DFT results

LaCuSb$_2$ (lanthanum copper antimonide) in P4/nmm
functional: r²SCAN+rVV10
states at the Fermi level per eV per atom of its element (La 5d): 0.27
states at the Fermi level per eV per atom of its element (La 4f): 0.11
states at the Fermi level per eV per atom of its element (Cu 3d): 0.12
states at the Fermi level per eV per atom of its element (Sb 5s): 0.027
states at the Fermi level per eV per atom of its element (Sb 5p): 0.41

ScBi$_3$Sb$_2$Te$_9$ in P3m1, substitutional Pb on the Bi site (Pb$_{Bi}$) (site 3 of 3), on 1 of 9 sublattice sites
functional: HSE06+D3(BJ)
theoretical widest gap near the Fermi level: 0.421 eV
theoretical gap between filled and empty levels: 0.000 eV

KAuO$_2$ (potassium aurate(III)) in Pmmm
functional: HSE06 hybrid DFT
theoretical band gap: 2.87 eV

NiV2Te4 in C2/m
functional: GGA-PBEsol
density of states within about 0.2 eV of the Fermi level: 0.803 states/eV per atom

Mg4Pt3Ag in R-3m
functional: r2SCAN meta-GGA
remark: metallic, and in good metals electrons carry most of the heat
bulk over shear modulus: 4.59
longitudinal sound speed: 3.79 km/s
transverse sound speed: 1.56 km/s
mean sound speed: 1.76 km/s
Debye temperature: 208 K
minimum lattice thermal conductivity: 0.60 W/(m K)

Ca2Mg2As2O in I4/mmm, at 600 K
functional: r2SCAN meta-GGA
frequency below which heat is carried in 100 nm grains (50%): 100 cm-1
frequency below which heat is carried in 100 nm grains (90%): 203 cm-1

amorphous Ge15Te78Se7
functional: r²SCAN+rVV10
remark: a learned potential made the glass; this method failed its lab check; its conductivities tend to be low
Allen-Feldman thermal conductivity at 300 K: 0.129 W/(m K)
thermal diffusivity at 300 K: 0.113 mm²/s

Ag$_2$CdSnS$_4$ (silver cadmium tin sulfide) in I$\bar{4}$2m
functional: r²SCAN+rVV10
shear modulus: 12.9 GPa
Young's modulus: 36.1 GPa
Poisson ratio: 0.40
density: 4.94 g/cm³
hydrostatic bulk modulus: 61.0 GPa
universal anisotropy index: 1.2
measured: Ag2CdSnS4 (orthorhombic): density = 4.9521 g/cm³ (X-ray density)

SrCuGa in P4/nmm
functional: GGA-PBEsol
lowest optical phonon at the zone centre (negative if imaginary): 36.56 cm⁻¹

LaAs$_2$P$_3$ in P2$_1$/m, substitutional Ge on the P site (Ge$_{P}$), Wyck. 4f, x/a = 0.38, y/b = 0.59, z/c = 0.02
functional: r²SCAN with HSE06 band edges
transition level above valence band (0/-1): 0.02 eV
transition level below conduction band (0/-1): 0.07 eV

Ac$_2$MgVO$_6$ (actinium magnesium vanadium oxide) in R$\bar{3}$
functional: r²SCAN+U
other spins edge below the valence band top: 1.48 eV
other spins edge above the conduction band bottom: 0.66 eV

BaAu$_2$ intermetallic in P6/mmm, conduction electrons
functional: HSE06 + spin-orbit coupling
highest power factor over relaxation time (300 K): 1.8 ×10¹⁰ W/(m K² s)
highest power factor over relaxation time (600 K): 5.4 ×10¹⁰ W/(m K² s)
highest power factor over relaxation time (900 K): 10 ×10¹⁰ W/(m K² s)